Calculated properties

B5Ga3N5P3 (P3m1)
functional: rev-vdW-DF2
unit cell volume (16 atoms): 176.8 Å³

BrCsI2 (Pnma)
functional: HSE06
unit cell volume (Z = 4): 760.7 Å³

Ba2SSeTe2Zr (Immm)
functional: MS-PBEl
unit cell volume (Z = 2): 471.5 Å³

ClF2Li3 (P-3m1)
functional: PET-MAD-S 1.6 (machine-learned potential)
unit cell volume (6 atoms): 65.29 Å³
volume per atom: 10.88 Å³

CNNb2Ta2 (P3m1)
functional: HSE06
unit cell volume: 81.46 Å³
number of formula units Z: 1

C2TiW (P4/mmm)
functional: PBEsol
unit cell volume (Z = 1): 40.01 Å³
volume per atom: 10.00 Å³

Al3Co3Hf2Ru3Zr (Imm2)
functional: r2SCAN
unit cell volume (24 atoms): 344.6 Å³
volume per atom: 14.36 Å³

C3GeSi5Sn3 (Cm)
functional: PBEsol
unit cell volume: 434.8 Å³
number of formula units Z: 2